formula, space group, functional, result
cubic Rb₃Hg₄F₁₂, Im3̄, r2SCAN, rubidium 4p occupation number per atom 6.0; Rb 4p-band center vs. EF (occupied states) -8.42 eV; mercury 5d occupation number per atom 9.8; Hg 5d-band center vs. EF (occupied states) -4.58 eV; fluorine 2p occupation number per atom 5.7; F 2p-band center vs. EF (occupied states) -2.77 eV
monoclinic CsSc₂Br₆, C2/m, r2SCAN+rVV10, cesium 5p occupation number per atom 6.0; occupied Cs 5p band centre relative to the VBM -9.84 eV; scandium 3d occupation number per atom 1.7; bromine 4p occupation number per atom 5.5; occupied Br 4p band centre relative to the VBM -4.52 eV
tetragonal Cs₂PaIBr₅, I4mm, r2SCAN+rVV10, cesium 5p occupation number per atom 6.0; occupied Cs 5p band centre relative to the VBM -8.92 eV; protactinium 6d occupation number per atom 2.3; protactinium 5f occupation number per atom 1.9; occupied Pa 5f band centre relative to the VBM -1.28 eV; iodine 5p occupation number per atom 5.3
Na2YPuO6, R3, r2SCAN+U, yttrium 4d occupation number per atom 1.1; occupied Y 4d band centre relative to the VBM -2.29 eV; plutonium 6d occupation number per atom 1.7; occupied Pu 6d band centre relative to the VBM -2.99 eV; plutonium 5f occupation number per atom 4.7; occupied Pu 5f band centre relative to the VBM -1.70 eV
NiCrTe4, P2/m, r2SCAN+rVV10, nickel 3d occupation number per atom 8.8; Ni 3d-band center vs. EF (occupied states) -2.38 eV; chromium 3d occupation number per atom 4.9; Cr 3d-band center vs. EF (occupied states) -2.05 eV; tellurium 5s occupation number per atom 1.9; Te 5s-band center vs. EF (occupied states) -11.33 eV
LiMgVO4, Cmcm, r2SCAN, vanadium 3d occupation number per atom 2.9; occupied V 3d band centre relative to the VBM -3.11 eV; oxygen 2p occupation number per atom 5.0; occupied O 2p band centre relative to the VBM -2.07 eV
monoclinic Cs₆Br₂Cl₃F, C2/m, r2SCAN+rVV10, fluorine 2p occupation number per atom 5.8; occupied F 2p band centre relative to the VBM -0.79 eV
tetragonal In₁₂GaSn₃, P4/mmm, r2SCAN, gallium 4p occupation number per atom 1.7; Ga 4p-band center vs. EF (occupied states) -3.39 eV; tin 5s occupation number per atom 1.6; Sn 5s-band center vs. EF (occupied states) -6.53 eV; tin 5p occupation number per atom 2.3; Sn 5p-band center vs. EF (occupied states) -3.01 eV
triclinic C₁₂H₁₂CdN₁₂, P1̄, r2SCAN+rVV10, cadmium 4d occupation number per atom 10; occupied Cd 4d band centre relative to the VBM -6.26 eV; carbon 2p occupation number per atom 2.6; occupied C 2p band centre relative to the VBM -4.87 eV; nitrogen 2p occupation number per atom 3.6; occupied N 2p band centre relative to the VBM -3.82 eV
monoclinic NaZnInF₄, P2₁/m, r2SCAN, zinc 3d occupation number per atom 9.9; occupied Zn 3d band centre relative to the VBM -4.88 eV; indium 5s occupation number per atom 1.2; occupied In 5s band centre relative to the VBM -2.57 eV; indium 5p occupation number per atom 1.0; occupied In 5p band centre relative to the VBM -2.53 eV
orthorhombic NaPa₂Cl₁₁, Ibam, r2SCAN+rVV10, protactinium 6d occupation number per atom 2.5; protactinium 5f occupation number per atom 1.6; occupied Pa 5f band centre relative to the VBM -1.13 eV; chlorine 3p occupation number per atom 5.2; occupied Cl 3p band centre relative to the VBM -1.36 eV
orthorhombic Ba₃Pd₃Sn₂, Pnma, r2SCAN, barium 5p occupation number per atom 6.0; Ba 5p-band center vs. EF (occupied states) -14.11 eV; palladium 4d occupation number per atom 9.5; Pd 4d-band center vs. EF (occupied states) -2.95 eV; tin 5s occupation number per atom 1.6; Sn 5s-band center vs. EF (occupied states) -7.37 eV